Calculated properties

We ran mBJ on BaHfAsPO₈ (Cm) (+0.8% biaxial strain parallel to (100)) (remark: doubtful) and found that its m_e* is 1.44 mₑ. We ran GAM on the (001) surface of K2TeSe3 (P21/c) (6.3 Å film) (remark: doubtful: it includes the strain energy of another functional's geometry) and found that its surface formation energy is 0.1 J/m². When SrPtAuBi₂ (P2₁/m) is calculated with r2SCAN+rVV10, the bismuth 6p occupation number per atom is 3.6 and the occupied Bi 6p band center relative to the Fermi level is -3.31 eV. We ran r2SCAN+rVV10 on LiTl₂AcCl₆ (P2₁/c) and found that its energy above hull (E_hull) is 86 meV/atom, its cohesion energy is 3.83 eV/atom, its ρ is 4.96 g/cm^3 and its formation energy per atom including spin-orbit coupling is -1.984 eV/atom. We ran DFT (r2SCAN) on CaRhIr (Imma) and found that its elastic modulus c44 is 77.0 GPa, its elastic modulus c55 is 72.2 GPa and its elastic modulus c66 is 50.5 GPa. We ran r2SCAN+SOC on a TiRuP(101̄0) slab (P6̄2m) (d_slab = 10.7 Å) (remark: doubtful: it includes the strain energy of another functional's geometry) and found that its surface formation energy is 2.5 J/m². We ran HSE06+SOC on CdGaSbS (R3m) and found that its ratio of electrical conductivity to relaxation time at 600 K without doping is 0.0029 ×10¹⁸ per Ω m s and its ratio of electrical conductivity to relaxation time at 900 K without doping is 0.048 ×10¹⁸ per Ω m s. We ran DFT (r2SCAN) on Na₂TcCl₂F₄ (C2/m) and found that its energy above hull (E_hull) is 47 meV/atom, its cohesion energy is 3.94 eV/atom and its ρ is 3.04 g/cm^3. We ran DFT (r2SCAN) on Mg2AgZn6 (C2/m) and found that its elastic modulus c46 is -19.0 GPa. We ran r2SCAN+rVV10 on RbNaPb2As2 (P3m1) (at 300 K) and found that its median group velocity v_g of the heat carriers in the direction of maximum thermal conductivity is 1.1 km/s and its κ-weighted median phonon lifetime for transport along the most conductive direction is 12 ps. When Co₂B(101) (I4/mcm) on top of SrZrN₂(101̄4) (R3̄m) is calculated with r2SCAN+rVV10, the shortest distance across the interface is 1.93 Å and the interfacial dipole energy is 2.16 eV. When Y₄RhGa₃ (Pmm2) is calculated with DFT (r2SCAN), the G is 28.3 GPa, the E-modulus is 75.4 GPa, the Poisson's ratio ν is 0.33, the ρ is 5.97 g/cm^3, the hydrostatic bulk modulus is 75.2 GPa and the A_U is 1.2. When SrIr₄Zn₈ (I4/mmm) is calculated with DFT (r2SCAN), the EFG V_zz (Sr) is 5.73 ×10²¹ V/m², the asymmetry parameter η of the Sr EFG tensor is 0.00, the magnitude of C_Q(Sr) is 42.2 MHz and the max. NQR freq. (Sr) is 7.04 MHz. We ran HSE06+SOC on Hg₂CdTe₂S (Cmc2₁) and found that its intrinsic σ/τ along c at room temperature is 0.00011 ×10¹⁸ per Ω m s, its intrinsic σ/τ along c at 600 K is 0.033 ×10¹⁸ per Ω m s and its intrinsic σ/τ along c at 900 K is 0.27 ×10¹⁸ per Ω m s. We ran r2SCAN with HSE06 band edges on a P atom occupying a S lattice site (P_S) in KAuS₅ (Ibam) (on the crystallographic 16k site with (x, y, z) = (0.21, 0.18, 0.11)) and found that its emission bandwidth at room temperature for hole capture by a center of charge -1 is 0.30 eV. We ran derived from HSE06, and from the study of self-trapping (r2SCAN, with the carrier's self-interaction removed), with any spin-orbit correction on Cs₂CuAlCl₅F (P1̄) and found that its calculated E_g (incl. any SOC shift) − STH level depth is 2.33 eV.